Calculated properties

Compound; Symmetry; Method; Distance to the next valence band of its spin [eV]
rubidium silver chromium chloride Rb₂AgCrCl₆; P-3m1; r2SCAN+U+rVV10; 0.00
rubidium tungsten chloride RbWCl₆; C2/c; r2SCAN+U+rVV10; 0.83
francium ytterbium silver chloride Fr₂YbAgCl₆; Fm-3m; r2SCAN+rVV10; 0.00
K2NaUCl6; P21/c; r2SCAN+U; 0.00